formula	space group	case	functional	Seebeck coefficient S at T = 600 K and doping concentration 1e+18 cm⁻³ [uV/K]	Seebeck coefficient S at T = 600 K and doping concentration 1e+19 cm⁻³ [uV/K]	Seebeck coefficient S at T = 600 K and doping concentration 1e+20 cm⁻³ [uV/K]	Seebeck coefficient S at T = 600 K and doping concentration 1e+21 cm⁻³ [uV/K]
SrHfO3	Cmcm	electrons	HSE06 + spin-orbit coupling	-549	-352	-175	-79
monoclinic AgRhF4	P21/c	hole transport	HSE06 + spin-orbit coupling	719	521	325	141
orthorhombic Ca2ScGaS5	Cmc21	electrons in the conduction band	HSE06 + spin-orbit coupling	-543	-346	-164	-44
monoclinic LaAlTe2	Pm	electrons in the conduction band	HSE06 + spin-orbit coupling	-525	-346	-175	-83